Computed values

* Mn6WSc2 (I41/amd): DFT-PBEsol calculated density 8.63 g/cc, formation energy with respect to competing phases 48 meV atom⁻¹, electronic density of states at the Fermi level N(EF) 1.11 per eV per atom
* ZnRh3Zr2 (P-3m1): DFT-r2SCAN (remark: elastically unstable) calculated density 9.49 g/cc
* zinc selenide (P42/mnm): DFT-HSE06 calculated density 4.918 g/cc, average nearest-neighbor distance 2.445 Å, a-axis lattice constant 6.939 Å, cell parameter along the c axis 4.049 Å, Zn–neighbour distance averaged over the 4 closest atoms 2.473 Å; vs experiment: ZnSe (F-43m): density 5.27 g/cm³ (Irtran 4)
* K2Cs2O (Cmcm): DFT-r2SCAN calculated density 2.40 g/cc, crystal binding energy relative to isolated atoms 1.75 eV atom⁻¹
* Y2Se3 (Immm): r2SCAN+rVV10 calculated density 4.77 g/cc, crystal binding energy relative to isolated atoms 5.54 eV atom⁻¹; vs experiment: Y2Se3 (Fddd): density 5.13 g/cm³
* Cu3Si2Bi3 (P-31m): r2SCAN+rVV10 calculated density 8.58 g/cc, formation energy with respect to competing phases 380 meV atom⁻¹, crystal binding energy relative to isolated atoms 3.37 eV atom⁻¹, electronic density of states at the Fermi level N(EF) 0.36 per eV per atom
* InSb2Te4 (R-3m): optB86b-vdW calculated density 6.50 g/cc, formation energy with respect to competing phases 11 meV atom⁻¹, electronic density of states at the Fermi level N(EF) 0.56 per eV per atom
* amorphous Si16Se73Te11: r2SCAN+rVV10 (remark: a learned potential made the glass) mass density (ρ) 4.076 g/cc, Young's modulus E 14.047 GPa, CN_avg 2.337, mean bond length 2.367 Å, E_form -0.143 eV atom⁻¹